Computed values

Formula	Symmetry	Method	Result
Y<sub>2</sub>Pt<sub>3</sub>Al<sub>9</sub>	C2/c	r2SCAN	number of 4d electrons per yttrium atom in filled states 2.5; occupied Y 4d band center relative to the Fermi level -3.16 eV; number of 5d electrons per platinum atom in filled states 9.0; occupied Pt 5d band center relative to the Fermi level -5.44 eV; number of 3p electrons per aluminum atom in filled states 2.2; occupied Al 3p band center relative to the Fermi level -4.72 eV
LaCo2GaC	Cmcm	r2SCAN	number of 5d electrons per lanthanum atom in filled states 2.2; number of 4f electrons per lanthanum atom in filled states 0.2; occupied La 4f band center relative to the Fermi level -2.10 eV; number of 3d electrons per cobalt atom in filled states 7.7; occupied Co 3d band center relative to the Fermi level -2.20 eV; number of 4s electrons per gallium atom in filled states 1.3
PbIr<sub>4</sub>S<sub>8</sub>	C2	r2SCAN	number of 6s electrons per lead atom in filled states 1.9; band center ε_6s − E<sub>VBM</sub> of occupied Pb states -8.03 eV; number of 6p electrons per lead atom in filled states 1.6; number of 5d electrons per iridium atom in filled states 7.5; band center ε_5d − E<sub>VBM</sub> of occupied Ir states -3.17 eV; number of 3p electrons per sulfur atom in filled states 4.4
La<sub>3</sub>PuS<sub>4</sub>	C2/m	r2SCAN	number of 5d electrons per lanthanum atom in filled states 2.1; number of 4f electrons per lanthanum atom in filled states 0.2; occupied La 4f band center relative to the Fermi level -2.52 eV; number of 6d electrons per plutonium atom in filled states 2.0; number of 5f electrons per plutonium atom in filled states 5.6; occupied Pu 5f band center relative to the Fermi level -0.90 eV
SbP<sub>2</sub>O<sub>6</sub>F	C2/c	r2SCAN	number of 2p electrons per oxygen atom in filled states 5.0; band center ε_2p − E<sub>VBM</sub> of occupied O states -3.69 eV; number of 2p electrons per fluorine atom in filled states 5.6; band center ε_2p − E<sub>VBM</sub> of occupied F states -3.25 eV
La<sub>5</sub>NiAu<sub>2</sub>	Pbam	r2SCAN	number of 5d electrons per lanthanum atom in filled states 2.3; occupied La 5d band center relative to the Fermi level -1.53 eV; number of 4f electrons per lanthanum atom in filled states 0.1; occupied La 4f band center relative to the Fermi level -1.55 eV; number of 3d electrons per nickel atom in filled states 8.8; occupied Ni 3d band center relative to the Fermi level -2.52 eV
Cs<sub>3</sub>K<sub>3</sub>Te<sub>4</sub>Se<sub>2</sub>	P-62m	r2SCAN+rVV10	number of 5p electrons per tellurium atom in filled states 4.8; band center ε_5p − E<sub>VBM</sub> of occupied Te states -1.44 eV; number of 4p electrons per selenium atom in filled states 4.8; band center ε_4p − E<sub>VBM</sub> of occupied Se states -1.88 eV
NaMn<sub>2</sub>AsO<sub>6</sub>	R3	r2SCAN+U	number of 2p electrons per oxygen atom in filled states 5.0; band center ε_2p − E<sub>VBM</sub> of occupied O states -3.78 eV
Ba<sub>2</sub>CeInSe<sub>5</sub>	Cmc2<sub>1</sub>	r2SCAN+rVV10	number of 5p electrons per barium atom in filled states 6.0; band center ε_5p − E<sub>VBM</sub> of occupied Ba states -13.47 eV; number of 5d electrons per cerium atom in filled states 1.8; number of 4f electrons per cerium atom in filled states 1.2; band center ε_4f − E<sub>VBM</sub> of occupied Ce states -0.26 eV; number of 5s electrons per indium atom in filled states 1.0
CrFeAs	P-62m	r2SCAN	number of 3d electrons per chromium atom in filled states 5.0; occupied Cr 3d band center relative to the Fermi level -2.02 eV; number of 3d electrons per iron atom in filled states 6.8; occupied Fe 3d band center relative to the Fermi level -2.64 eV; number of 4s electrons per arsenic atom in filled states 1.6; occupied As 4s band center relative to the Fermi level -12.29 eV
Pd<sub>9</sub>PtIn<sub>2</sub>	P4/mmm	r2SCAN	number of 5p electrons per indium atom in filled states 1.9; occupied In 5p band center relative to the Fermi level -3.69 eV
RbK4Np3O12 (rubidium potassium neptunium oxide)	I4/mmm, no. 139	r2SCAN+U	number of 4p electrons per rubidium atom in filled states 5.9; band center ε_4p − E<sub>VBM</sub> of occupied Rb states -8.53 eV; number of 3p electrons per potassium atom in filled states 6.0; band center ε_3p − E<sub>VBM</sub> of occupied K states -12.20 eV; number of 6d electrons per neptunium atom in filled states 1.7; band center ε_6d − E<sub>VBM</sub> of occupied Np states -3.22 eV
AgZnPS<sub>4</sub>	Pna2<sub>1</sub>	r2SCAN	number of 4d electrons per silver atom in filled states 9.9; band center ε_4d − E<sub>VBM</sub> of occupied Ag states -2.76 eV; number of 3d electrons per zinc atom in filled states 10; band center ε_3d − E<sub>VBM</sub> of occupied Zn states -6.54 eV; number of 3p electrons per phosphorus atom in filled states 2.8; number of 3p electrons per sulfur atom in filled states 4.7
La<sub>2</sub>Rh<sub>4</sub>GeSi<sub>3</sub>	P-4m2	r2SCAN	number of 4s electrons per germanium atom in filled states 1.3; occupied Ge 4s band center relative to the Fermi level -9.14 eV; number of 4p electrons per germanium atom in filled states 2.7; occupied Ge 4p band center relative to the Fermi level -3.55 eV; number of 3p electrons per silicon atom in filled states 2.7; occupied Si 3p band center relative to the Fermi level -3.54 eV
potassium amidosulfonate (KNH<sub>2</sub>SO<sub>3</sub>)	Pbcm	r2SCAN	number of 3p electrons per sulfur atom in filled states 1.3; band center ε_3p − E<sub>VBM</sub> of occupied S states -6.08 eV; number of 2p electrons per oxygen atom in filled states 4.9; band center ε_2p − E<sub>VBM</sub> of occupied O states -2.54 eV